Calculated properties

r2SCAN gives NiAsP [P2/m, #10] a conventional cell volume of 89.88 Å³ and a number of formula units Z of 2.
r2SCAN gives Ca₂Mg₅Au₃ [Cmc2₁, #36] a conventional cell volume of 899.2 Å³ and a number of formula units Z of 4.
r2SCAN+rVV10 predicts that Na₃PaI₂Cl₆ [C2/m, #12] has a conventional cell volume (Z = 2) of 745.7 Å³ and a volume per atom of 31.07 Å³.
rMS-RPBEl predicts that Nb₃Ga₄ [Immm, #71] has a conventional cell volume of 228.9 Å³ and a number of atoms in the cell of 14.
vdW-DF3-opt2 gives NdVO4 [I41/amd] a conventional cell volume of 348.0 Å³ and a number of formula units Z of 4.
HSE06 predicts that SrSi₄O₉ [C2, #5] has a conventional cell volume of 306.0 Å³, a number of formula units Z of 2 and a volume per atom of 10.93 Å³.
optB86b-vdW predicts that Fe2Pt [Fd-3m] has a conventional cell volume of 301.9 Å³ and a number of formula units Z of 8.
PET-OMat-S (machine-learned potential) predicts that Rh₆Zn₅B [Immm, #71] has a conventional cell volume (24 atoms) of 316.4 Å³.
r2SCAN predicts that Hf2Ti3S2 [P63/mmc] has a conventional cell volume of 248.8 Å³ and a number of formula units Z of 2.
PET-OMat-S (machine-learned potential) predicts that YInSc₂O₆ [R32, #155] has a conventional cell volume (hexagonal axes, 30 atoms) of 382.7 Å³.
PET-OMat-S (machine-learned potential) gives TlHg₃ [Pm3̄m, #221] a conventional cell volume of 117.6 Å³ and a number of atoms in the cell of 4.
LDA gives YNaPb₂S₄ [P2/m, #10] a conventional cell volume of 184.4 Å³, a number of atoms in the cell of 8 and a volume per atom of 23.05 Å³.
r2SCAN gives V8O [I4/mmm] a conventional cell volume (18 atoms) of 225.0 Å³ and a volume per atom of 12.50 Å³.
HSE06 predicts that Pb₁₅PdS₃₂ [I4, #79] has a conventional cell volume of 2305 Å³, a number of atoms in the cell of 96 and a volume per atom of 24.01 Å³.
PET-OMat-S (machine-learned potential) gives ZrMo₃Si₄ [Pmm2, #25] (remark: doubtful: it relaxed to a cell whose proportions differ from the given one's by over 8%) a conventional cell volume of 127.0 Å³, a number of formula units Z of 1 and a volume per atom of 15.88 Å³.
LDA predicts that Zn₄SeS₂Te [Pmm2, #25] has a conventional cell volume of 168.6 Å³ and a number of formula units Z of 1.
PBEsol predicts that La2CH2 [I-4m2] has a conventional cell volume (10 atoms) of 251.3 Å³.
r2SCAN predicts that CuZr [Cm, #8] has a conventional cell volume of 277.7 Å³ and a number of formula units Z of 8.
HSE06 predicts that CuMgAlSe₃ [Cm, #8] has a conventional cell volume (Z = 2) of 279.6 Å³.
LDA predicts that Cd3PbTe4 [Pm-3m] has a conventional cell volume (Z = 1) of 224.6 Å³.
r2SCAN gives BaSc₂Se₄ [Pnma, #62] a conventional cell volume of 727.4 Å³, a number of formula units Z of 4 and a volume per atom of 25.98 Å³.
LDA gives GaAl₃AsPSb₂ [Cm, #8] a conventional cell volume of 392.1 Å³ and a number of atoms in the cell of 16.
r2SCAN gives BeCd₂Te₃ [P3m1, #156] a conventional cell volume of 371.3 Å³ and a number of atoms in the cell of 12.
MACE-MPA-0 (machine-learned potential) predicts that K2OsCl4Br2 [Imm2] has a conventional cell volume of 539.7 Å³ and a number of atoms in the cell of 18.
r2SCAN+rVV10 gives MgSnP2 [I-42d] a conventional cell volume (Z = 4) of 397.0 Å³ and a volume per atom of 24.81 Å³.
r2SCAN+U+rVV10 gives Tl₃PbMn₂Cl₉ [P3̄m1, #164] a conventional cell volume (Z = 1) of 421.9 Å³.
PBEsol predicts that VPtGa [P6̄2m, #189] has a conventional cell volume of 127.3 Å³ and a number of formula units Z of 3.
r2SCAN predicts that Zr₃Hf₂TiGe₂Si [Amm2, #38] has a conventional cell volume (18 atoms) of 343.6 Å³ and a volume per atom of 19.09 Å³.
LDA predicts that Ca₂Ir₂AlSi [P4mm, #99] has a conventional cell volume of 117.8 Å³, a number of atoms in the cell of 6 and a volume per atom of 19.63 Å³.
PET-MAD-S 1.6 (machine-learned potential) gives Ca4HfZr3Te12 [P-1] a conventional cell volume of 623.9 Å³ and a number of formula units Z of 1.
PET-OMat-S (machine-learned potential) gives ZnCdTe₂ [Fdd2, #43] a conventional cell volume (32 atoms) of 1048 Å³ and a volume per atom of 32.76 Å³.
PBEsol gives InGaS₃ [R3c, #161] a conventional cell volume (hexagonal axes, 30 atoms) of 597.0 Å³.